Calculated properties

crystal, symmetry, experiment, theory, result
RbEuHf2O6, P-31m, -, r2SCAN meta-GGA, ρ_calc 5.82 g cm⁻³; energy relative to competing phases 152 meV atom⁻¹; E_coh 6.46 eV/atom
NiPd₂, #166, -, r2SCAN meta-GGA, ρ_calc 10.85 g cm⁻³; E_coh 4.29 eV/atom; total density of states (TDOS) at EF 0.522 per eV per atom
BeGaBS₄, #82, -, r2SCAN meta-GGA, ρ_calc 3.05 g cm⁻³; energy relative to competing phases 16 meV atom⁻¹; E_coh 4.33 eV/atom
BrF, #9, -, r2SCAN+rVV10, ρ_calc 3.75 g cm⁻³; E_coh 1.66 eV/atom
V(OH)2, P-3m1, -, r2SCAN+U+rVV10, ρ_calc 3.46 g cm⁻³; energy relative to competing phases 77 meV atom⁻¹
YOsBeH6, F-43m, -, DFT (PBEsol), ρ_calc 6.14 g cm⁻³; total density of states (TDOS) at EF 0.21 per eV per atom
K2NiF4-type Sr₂CoO₄, -, -, r2SCAN+U, ρ_calc 5.38 g cm⁻³; energy relative to competing phases 6 meV atom⁻¹; total density of states (TDOS) at EF 0.09 per eV per atom
VBr₃, #12, "VBr3 (BiI3 type, R-3): density = 4.2 g/cm³ (298 K, pycnometer)", r2SCAN+U+rVV10, ρ_calc 4.36 g cm⁻³